Compound	Space group	Case	Method	Remark	Result
BeO4Zn3	#121	Li(Zn)	r2SCAN, against HSE06's band edges	-	deepest defect energy level (above the VBM or below the CBM, whichever is closer) 0.76 eV; acceptor transition level relative to the valence band maximum 0.76 eV
ordered Sb2Se1.5S1.5	#11	H(i)	r2SCAN+rVV10, against HSE06's band edges	-	deepest defect energy level (above the VBM or below the CBM, whichever is closer) 0.43 eV; donor level below the CBM 0.43 eV; acceptor transition level relative to the valence band maximum 1.10 eV; formation energy of interstitial H⁺ with the Fermi level at the valence band maximum 0.02 eV
Zn3WN4	Pmn21	Li on Zn's site	a hydrogen-like model (on r2SCAN's band mass)	a hydrogen-like estimate	deepest defect energy level (above the VBM or below the CBM, whichever is closer) 0.12 eV; acceptor transition level relative to the valence band maximum 0.12 eV